DFT results

With DFT-LDA, we obtain for AlCNi3 (space group No. 221) a unit cell volume of 50.27 Å³ and a number of atoms in the cell of 5. Calculations on InGaSb2 (space group No. 115) with OFR2 yield a unit cell volume of 100.8 Å³ and a number of formula units Z of 1. Calculations on Mo2STe2Se (space group Pm) with rev-vdW-DF2 yield a cell volume V of 136.3 Å³ and a number of formula units Z of 1. With r²SCAN+rVV10, we obtain for Ge3SiS8 (space group No. 115) a unit cell volume (12 atoms) of 262.2 Å³. With r2SCAN meta-GGA, we obtain for Mg5SSe4 (space group No. 139) a volume of the conventional unit cell (20 atoms) of 398.5 Å³. With GGA-PBE, we obtain for Hf3CrC2N2 (space group No. 99) a cell volume of 92.96 Å³ and a number of formula units Z of 1. Calculations on Ni2InSn (space group No. 194) with PET-OMat-S (machine-learned potential) yield a unit cell volume (8 atoms) of 131.4 Å³ and a volume per atom of 16.42 Å³. With r²SCAN+SOC, we obtain for rock-salt GaN a volume of the conventional unit cell of 74.98 Å³ and a number of atoms in the cell of 8. With r2SCAN meta-GGA, we obtain for IrAs3 (space group No. 204) a unit cell volume (Z = 8) of 617.3 Å³ and a volume per atom of 19.29 Å³. Calculations on AcAs (space group No. 194) with r²SCAN+rVV10 yield a unit-cell volume of 134.6 Å³, a number of atoms in the cell of 4 and a volume per atom of 33.65 Å³. With r2SCAN meta-GGA, we obtain for TaSbO4 (space group No. 15) a unit cell volume of 328.6 Å³ and a number of formula units Z of 4. With r²SCAN+rVV10, we obtain for TaWS4 (space group Pm) a unit cell volume (Z = 1) of 112.1 Å³. With r²SCAN+rVV10, we obtain for GaSi2Sb (space group R-3m) a unit cell volume (hexagonal axes, Z = 6) of 575.0 Å³ and a volume per atom of 23.96 Å³. Calculations on SnSi5 (space group C2/m) with GFN1-xTB (tight binding) yield a volume of the unit cell of 562.1 Å³, a number of atoms in the cell of 24 and a volume per atom of 23.42 Å³. Calculations on K2TlFeF6 (space group No. 225) with PBE+U yield a volume of the unit cell of 766.4 Å³ and a number of formula units Z of 4. With r2SCAN meta-GGA, we obtain for Fe7Pd6 (space group No. 55) a cell volume V of 351.5 Å³ and a number of formula units Z of 2. Calculations on SrMg2Ag (space group No. 63) with PET-OMat-S (machine-learned potential) yield a cell volume of 439.5 Å³ and a number of formula units Z of 4. Calculations on gittinsite (CaZrSi2O7) with GGA-PBEsol yield a unit cell volume of 273.8 Å³ and a number of formula units Z of 2. With r²SCAN+rVV10, we obtain for Ca3YSb2 (space group Immm) a conventional cell volume of 368.2 Å³, a number of formula units Z of 2 and a volume per atom of 30.68 Å³. Calculations on Na6Ge2Se7 (space group No. 15) with r²SCAN+rVV10 yield a volume of the conventional unit cell (60 atoms) of 1549 Å³ and a volume per atom of 25.81 Å³. Calculations on Ti5ZnPb2 (space group No. 139) with GGA-PBEsol yield a conventional cell volume (16 atoms) of 289.0 Å³. With SevenNet-l3i5 (machine-learned potential), we obtain for BaLaNi2Bi2 (space group P-3m1) a unit cell volume of 162.3 Å³, a number of atoms in the cell of 6 and a volume per atom of 27.05 Å³. Calculations on MnFe4Co2Ni3 (space group No. 99) with PET-OMat-S (machine-learned potential) yield a unit cell volume (Z = 1) of 111.0 Å³. With PET-MAD-S 1.6 (machine-learned potential), we obtain for CdZn5O6 (space group No. 8) a unit cell volume (Z = 2) of 299.0 Å³ and a volume per atom of 12.46 Å³. With r2SCAN meta-GGA, we obtain for KTcO(AsO4) (space group No. 2) a cell volume V (16 atoms) of 207.7 Å³. With GGA-PBEsol, we obtain for CoNiAuAgSn4 (space group No. 8) a unit cell volume of 306.1 Å³, a number of formula units Z of 2 and a volume per atom of 19.13 Å³. Calculations on C36 NbCo2 (space group No. 194) with GGA-PBEsol yield a conventional cell volume of 293.5 Å³ and a number of atoms in the cell of 24. Calculations on Hf5N4 (space group No. 166) with GGA-PBEsol yield a unit-cell volume (hexagonal axes) of 340.1 Å³ and a number of atoms in the cell of 27. With MACE-MPA-0 (machine-learned potential), we obtain for MnFe3 (space group No. 123) a cell volume V of 45.61 Å³ and a number of formula units Z of 1. With SevenNet-0 (machine-learned potential), we obtain for La2CoRh3Pt6 (space group No. 12) (remark: not the ground state) a conventional cell volume of 438.5 Å³ and a number of atoms in the cell of 24. With r²SCAN+rVV10, we obtain for Cs5Ta4ReOF28 (space group P1) a unit cell volume (Z = 1) of 687.6 Å³. Calculations on Sr2Ge3Al5 (space group No. 115) with WC yield a volume of the conventional unit cell (Z = 1) of 220.7 Å³ and a volume per atom of 22.07 Å³.